Computed values

With r2SCAN, we obtain for Sc16SeS (space group P-62m) an atomic volume of 23.1 Å3/atom.
With r2SCAN+rVV10, we obtain for AcKTeSe (space group R3m, no. 160) an electron DOS effective mass of 1.3 m_e, a conduction-band effective DOS at 300 K of 3.9e+19 cm^-3, an energy offset of the second conduction band from the first of 1.90 eV, a hole eff. mass of 1.1 m_e, a mdh* of 1.9 m_e and a Nv at 300 K of 6.6e+19 cm^-3.
Calculations on AlAsO4 (space group I-4) with r2SCAN yield an effective hole mass mh* along the direction of largest mass of 20.28 m_e, an energy separation to the next band at the valence band maximum of 0.00 eV, a minimum energy spacing between the highest and second-highest valence bands near the band edge of 0.00 eV and an energy separation between the VBM and the opposite-spin valence band edge of 0.00 eV.
With r2SCAN, we obtain for the Ta-Ir-Al compound TaIrAl (space group P-62m, no. 189) a G of 104 GPa, a Young's modulus of elasticity of 272 GPa, a negative ratio of transverse to axial strain of 0.31, a theoretical density of 14.3 g/cm³, a bulk modulus (K) of 235 GPa and a universal anisotropy of 0.12.
Calculations on natrolite (Na2Al2Si3O10·2H2O) with r2SCAN yield a linear pressure coefficient of Eg of 76.1 meV/GPa, a calculated derivative of the band gap with respect to ln V of -3.92 eV, a calculated aV (lowest direct gap) of -3.92 eV and a bulk modulus (K) of 51.5 GPa. In the lab, it shows a bulk modulus of 48.9 GPa (natrolite, single crystal, 298 K, adiabatic).
With r2SCAN, we obtain for DyMo6S8 (space group R-3) a stiffness matrix element C15 of 4.5 GPa.
Calculations on Sb5O7I (space group P-62c) with r2SCAN+rVV10 yield a Vzz(I) of -2.05 ×10²¹ V/m², an asymmetry parameter of the electric field gradient at I of 0.00, a magnitude of CQ(I) of 34.1 MHz and a highest NQR transition frequency for I of 10.2 MHz.
Calculations on LiCsGeSe3 (space group C2/m, no. 12) with r2SCAN+rVV10 yield a nearest-neighbour bond length d(Ge–Se) of 2.25 Å, a nearest-neighbour bond length d(Li–Se) of 2.57 Å and a nearest-neighbour bond length d(Cs–Se) of 3.64 Å.
With r2SCAN+U, we obtain for magnesium vanadium oxide (MgV5O12) (space group P1, no. 1) a stiffness matrix element C44 of 31.2 GPa, a stiffness matrix element C55 of 38.0 GPa, a stiffness matrix element C66 of 36.6 GPa, a stiffness matrix element C14 of -0.1 GPa, a stiffness matrix element C15 of 0.0 GPa and a stiffness matrix element C16 of -2.4 GPa.
Calculations on Ni on Li's site in Li3SbO4 (space group P2/c) (site 2e at 0 0.65 0.25) with r2SCAN with HSE06 band edges (remark: further charges may be stable) yield a zero-phonon line for electron capture in charge state +2 of 3.83 eV, a reorganisation energy λ for electron capture by a centre of charge +2 of 1.30 eV, a ⟨ħω⟩ (e⁻ capture, initial q = +2) of 69 meV, a HR factor S, lower limit (e⁻ capture, charge state +2) of 18.8, a classical barrier for electron capture by multiphonon emission at a center of charge +2 of 1.23 eV and a photoluminescence peak energy for radiative recombination of a conduction-band electron with the defect in charge state +2 of 2.53 eV.
Calculations on TiN (001) on MgSiN2 (100) with r2SCAN+rVV10 (remark: this method failed its lab check) yield a work of separation (WoS) of 1.55 J m⁻², an interfacial work of adhesion (bounded above by 2γ of the metal) of 1.55 J m⁻² and a θc of 97 deg.
Calculations on V6O5F19 (space group P1, no. 1) with HSE06 yield a calculated E_gap of 3.50 eV.
Calculations on Co2Pd (space group I4/mmm) with r2SCAN with spin–orbit coupling yield a net spin magnetization of 1.30 T.
With r2SCAN, we obtain for TiFeRh6 (space group P4/mmm) a ρλ product along the least favorable axis of 11.0 ×10⁻¹⁶ Ω m².
With PET-OMat-S (machine-learned potential), we obtain for Sr4SbCl5 (space group Immm) a ΔEf of -2.24 eV per atom.
With r2SCAN, we obtain for the La-Pd-In compound La2PdIn (space group P4/mmm, no. 123) a real part of the dielectric constant at a wavelength of 633 nm of -3.8 and an ε2 at 633 nm of 20.
With r2SCAN+rVV10, we obtain for DyTbNBrCl2 (space group C2/m, no. 12) (remark: 4f levels left out) an energy above the ground-state hull of 5 meV atom⁻¹ and a theoretical density of 5.91 g/cm³.
Calculations on scandium telluride (Sc2Te3) (space group Immm, no. 71) with r2SCAN+rVV10 yield a phonon band center of 131 cm^-1, an equivalent Debye temperature for the first phonon frequency moment of 251 K, a largest frequency gap in the phonon band structure of 12 cm^-1, a zero-point vibrational energy of 24.4 meV atom⁻¹ and a constant-volume specific heat capacity at 298 K of 0.254 J g⁻¹ K⁻¹.
Calculations on lithium aluminum fluoride (Li3AlF6) (space group R3, no. 146) with GW (G0W0 from r2SCAN) yield a calculated E_gap of 14.33 eV.
Calculations on potassium mercury uranium bromide (KHgUBr6) (space group P-31c, no. 163) with r2SCAN+U yield a Vzz(K) of 0.74 ×10²¹ V/m², an asymmetry parameter of the electric field gradient at K of 0.00, a magnitude of CQ(K) of 1.07 MHz, a highest NQR transition frequency for K of 0.536 MHz, a Vzz(Br) of 12.4 ×10²¹ V/m² and an asymmetry parameter of the electric field gradient at Br of 0.32.
Calculations on the Y-Ir-Ag compound Y5Ir4Ag (space group P4/mmm, no. 123) with r2SCAN yield a width of the hyperbolic region of 0.00 eV and a ⟨ε2^inter⟩ (800–2500 nm) of 48.
With r2SCAN, we obtain for the Ti-Au compound Ti3Au2 (space group I4/mmm, no. 139) a stiffness matrix element C11 of 178 GPa, a stiffness matrix element C12 of 133 GPa, a stiffness matrix element C13 of 105 GPa, a stiffness matrix element C33 of 220 GPa, a stiffness matrix element C44 of 65.1 GPa and a stiffness matrix element C66 of 96.4 GPa.
With r2SCAN with spin–orbit coupling, we obtain for Y(HSeO3)(SeO3)·2H2O (space group P2_12_12_1, no. 19) a spin-splitting energy ΔE (VB) of 0.00 meV and a spin splitting of the conduction band of 14 meV.
Calculations on a Dy substitutional on Ba in barium magnesium titanium nitride (BaMg3TiN4) (space group Cm, no. 8) (under the most favorable growth conditions for the defect) with r2SCAN with HSE06 band edges (remark: further charges may be stable) yield a formation energy (charge +1, Fermi level at VBM) of -0.41 eV and a formation energy (charge -1, Fermi level at VBM) of 5.90 eV.